Calculated properties

crystal  space group  theory  result
SrMg$_{2}$Ir$_{4}$Si$_{4}$  I$\bar{4}$2m  MS0  conventional cell volume 391.1 Å³; number of atoms in the cell 22
WNiB  Cmcm  r²SCAN  conventional cell volume (12 atoms) 124.7 Å³